{"compound": "Au8Sn3", "space_group": "C2/m", "method": "SevenNet-0 (machine-learned potential)", "remark": "doubtful: it relaxed to a cell whose proportions differ from the given one's by over 8%", "unit cell volume (22 atoms) [Å³]": 452.0}
{"compound": "Sc6OsBi2", "space_group": "P-62m", "method": "r2SCAN", "unit cell volume (9 atoms) [Å³]": 209.7, "volume per atom [Å³]": 23.30}
{"compound": "SnPbSeTe", "space_group": "C2", "method": "PET-OMat-S (machine-learned potential)", "conventional cell volume (16 atoms) [Å³]": 517.1}
{"compound": "Ba2EuSbO6", "space_group": "Fm-3m", "method": "r2SCAN", "unit cell volume [Å³]": 617.2, "number of atoms in the cell": 40}
{"compound": "CuCr4VS8", "space_group": "Cm", "method": "r2SCAN", "volume of the conventional unit cell (28 atoms) [Å³]": 476.8}
{"compound": "rhombohedral ScCuO2", "method": "PBE+U", "unit cell volume (hexagonal axes, Z = 3) [Å³]": 157.4, "volume per atom [Å³]": 13.12}
{"compound": "Zr4MgGeC2", "space_group": "P-6m2", "method": "PBE", "unit-cell volume (Z = 1) [Å³]": 142.5}
{"compound": "BaCaTa2O6", "space_group": "P4/mmm", "method": "MACE-MPA-0 (machine-learned potential)", "volume of the unit cell [Å³]": 135.4, "number of formula units Z": 1, "volume per atom [Å³]": 13.54}
{"compound": "RbP", "space_group": "P212121", "method": "r2SCAN+rVV10", "volume of the unit cell (Z = 8) [Å³]": 485.0}
{"compound": "MnCoCu2Te4", "space_group": "P-42m", "method": "PBEsol", "unit cell volume (8 atoms) [Å³]": 182.9}
{"compound": "Cu5Zn2Al", "space_group": "I4/mmm", "method": "HSE06", "volume of the unit cell [Å³]": 204.0, "number of atoms in the cell": 16}
{"compound": "tetragonal Ba2YTaO6", "method": "r2SCAN", "conventional cell volume (Z = 2) [Å³]": 301.8, "volume per atom [Å³]": 15.09}
{"compound": "Er5Au2Bi", "space_group": "I4/mcm", "method": "r2SCAN", "cell volume V [Å³]": 831.7, "number of formula units Z": 4}
{"compound": "CsNi(CN)2Cl", "space_group": "I4/mmm", "method": "r2SCAN", "unit cell volume (Z = 4) [Å³]": 557.5}
{"compound": "Cs2Na3GdO4", "space_group": "Ibam", "method": "r2SCAN", "volume of the unit cell [Å³]": 824.8, "number of atoms in the cell": 40}
{"compound": "V2CoNi3", "space_group": "P4/mmm", "method": "r2SCAN", "volume of the unit cell (Z = 1) [Å³]": 67.69, "volume per atom [Å³]": 11.28}